Fe1 Mn1 Sc1 Si2 (I-4m2) | DFT-r2SCAN | G 71.5 GPa | Young's modulus E 183 GPa | Poisson's ratio 0.28 | D_calc 4.91 g cm⁻³ | modulus of hydrostatic compression 137 GPa | A^U 1.7
chalcopyrite AgGaS2 (I-42d), S vacancy | r²SCAN with HSE06 band edges | unpaired electron number in the q = +2 state 0.00 | unpaired electron number in the q = 0 state 0.00 | unpaired electron number in the q = -1 state 1 | unpaired electron number in the q = -2 state 0.00
Hf2 S1 Se5 Zr1 (P3m1) | rVV10 | average volume per atom 25.3 Å3/atom
Al1 Fe1 Ru2 (Fm-3m), +1.6% equibiaxial strain in (110), other strain components zero | HISS (remark: not the ground state) | net spin moment 1.14 μB per atom
Al2 C3 Ta1 (P-3m1), (10-10) biaxial strain, ε = +2% | DFT-PBEsol | calculated energy gap 0.00 eV
B2 RuAl, Ti atom occupying a Ru lattice site (TiRu), 1 out of 16 | PET-OMat-S (machine-learned potential) | substitutional energy -0.05 eV
orthorhombic CsPbBr3 (Pnma), -1.2% axial strain in the [100] direction | DFT-HSE06 | calculated min. direct gap 3.841 eV
B1 Ca3 N3 (P4/mmm), Be atom occupying a B lattice site (BeB), in the growth environment that most promotes this defect | r²SCAN with HSE06 band edges | ΔEf(q = 0) with the Fermi energy at the VBM 0.49 eV | ΔEf(q = -1) with the Fermi energy at the VBM 0.54 eV